Simulation summary

Na2LiN9 (space group C2/m); PBEsol; unit cell volume (24 atoms): 314.3 Å³
Ti₄NiSi₄ (space group No. 62); r2SCAN; unit cell volume (72 atoms): 1005 Å³
alpha-SrSiO₃ (space group No. 15); revTPSS; unit-cell volume (60 atoms): 905.4 Å³
Li₃TbBi₂ (space group No. 164); HSE06; cell volume V: 135.8 Å³; number of atoms in the cell: 6
SrTiO₃ (space group No. 99); vdW-DF; unit-cell volume: 63.40 Å³; number of formula units Z: 1
KGdBeSe₃ (space group No. 63); r²SCAN+rVV10; unit cell volume (Z = 4): 627.4 Å³
Cd₂Hg₄S₃Se₃ (space group No. 8); WC; cell volume V (Z = 2): 652.9 Å³
fluorite-type AuGa₂; revPBE; volume of the unit cell: 245.3 Å³; number of formula units Z: 4
MgSn₅O₆ (space group No. 99); rev-vdW-DF2; volume of the conventional unit cell (12 atoms): 215.1 Å³
Zr4CN (space group F222); r2SCAN; volume of the unit cell (24 atoms): 406.7 Å³
Bi₂AlO₂F₅ (space group No. 12); r2SCAN; cell volume V: 299.6 Å³; number of atoms in the cell: 20
Fe2Co3Ni2 (space group R3m); PBEsol; volume of the unit cell (hexagonal axes): 222.7 Å³; number of formula units Z: 3; volume per atom: 10.60 Å³
Li₃AlP₂ (space group No. 64); r2SCAN; volume of the unit cell: 781.9 Å³; number of atoms in the cell: 48
Tl₃Cu₂MgF₉ (space group No. 123); r2SCAN; volume of the unit cell: 204.8 Å³; number of formula units Z: 1; volume per atom: 13.65 Å³
PtWCl6 (space group P-1); r²SCAN+rVV10; unit-cell volume (32 atoms): 728.0 Å³
FeCo2 (space group Cmcm); r2SCAN; cell volume V: 134.9 Å³; number of formula units Z: 4; volume per atom: 11.24 Å³